Computed values

Within PBE, trigonal Ti$_{2}$VCN$_{2}$ in P3m1 is found to have a unit-cell volume (6 atoms) of 56.66 Å³. orthorhombic TiWSi$_{4}$ in F222 was studied in PET-MAD-S 1.6 (machine-learned potential), where its unit-cell volume (Z = 4) equals 323.9 Å³. In5GaN5As in Cm was studied in PBEsol, where its unit-cell volume equals 393.3 Å³ and its number of formula units Z equals 2. Within r2SCAN, wurtzite-stannite Cu$_{2}$CdGeS$_{4}$ is found to have a unit-cell volume of 316.6 Å³ and a number of formula units Z of 2. Within r2SCAN, Ni11P5 in P1 is found to have a unit-cell volume (Z = 1) of 179.4 Å³ and a volume per atom of 11.21 Å³. trigonal Ca$_{2}$MgHf$_{9}$N$_{3}$ in P-3m1 was studied in r2SCAN, where its unit-cell volume equals 280.4 Å³ and its number of atoms in the cell equals 15. hexagonal KCdAs in P6$_{3}$/mmc was studied in r2SCAN, where its unit-cell volume equals 178.1 Å³, its number of formula units Z equals 2 and its volume per atom equals 29.68 Å³. phi-AgIn$_{2}$ was studied in PET-MAD-S 1.6 (machine-learned potential), where its unit-cell volume (Z = 4) equals 270.2 Å³. tetragonal ReO$_{2}$ was studied in PBE, where its unit-cell volume (Z = 2) equals 65.58 Å³. tetragonal MgCd$_{2}$Se$_{3}$ in I-4m2 was studied in r2SCAN, where its unit-cell volume equals 335.6 Å³ and its number of formula units Z equals 2. Within r2SCAN, Ba2InGa2 in C2/c is found to have a unit-cell volume (Z = 4) of 642.4 Å³ and a volume per atom of 32.12 Å³. Within PBEsol, tetragonal Pb$_{2}$ZrNbO$_{6}$ in P4mm is found to have a unit-cell volume (10 atoms) of 138.8 Å³. Within vdW-DF-cx, monoclinic Zr$_{2}$Mo in C2/m is found to have a unit-cell volume (6 atoms) of 117.1 Å³ and a volume per atom of 19.51 Å³. Ca3MgHg4As4 in P1 was studied in MACE-MPA-0 (machine-learned potential), where its unit-cell volume equals 310.6 Å³, its number of atoms in the cell equals 12 and its volume per atom equals 25.89 Å³. orthorhombic Sc$_{2}$Ti$_{2}$V$_{3}$W$_{5}$B$_{8}$C$_{4}$ in Amm2 was studied in PBEsol, where its unit-cell volume equals 492.5 Å³, its number of formula units Z equals 2 and its volume per atom equals 10.26 Å³. Within r2SCAN, monoclinic MgV$_{2}$O$_{6}$ in C2/c is found to have a unit-cell volume (36 atoms) of 485.6 Å³. Within LAK, PbFCl-type LaOI in P4/nmm is found to have a unit-cell volume (6 atoms) of 168.9 Å³. orthorhombic Pb$_{3}$Si in Pmma was studied in r2SCAN, where its unit-cell volume (Z = 2) equals 286.0 Å³. Within WC, orthorhombic Ga$_{2}$Al$_{2}$PSbAs$_{2}$ in Fmm2 is found to have a unit-cell volume of 756.5 Å³ and a number of formula units Z of 4. Within r2SCAN, Hf4GeSi in I422 is found to have a unit-cell volume of 225.3 Å³ and a number of atoms in the cell of 12. Within r2SCAN, orthorhombic Ta$_{3}$SiN in Cmcm is found to have a unit-cell volume (20 atoms) of 277.6 Å³ and a volume per atom of 13.88 Å³. Within PBE, monoclinic Cd$_{5}$HgS$_{3}$Te$_{3}$ in Pm is found to have a unit-cell volume (Z = 1) of 372.4 Å³. Within r2SCAN, α-PbO2-type SnO$_{2}$ is found to have a unit-cell volume (Z = 4) of 142.3 Å³ and a volume per atom of 11.86 Å³. monoclinic Li2ZrO3 in C2/c was studied in r2SCAN, where its unit-cell volume (24 atoms) equals 241.8 Å³ and its volume per atom equals 10.07 Å³.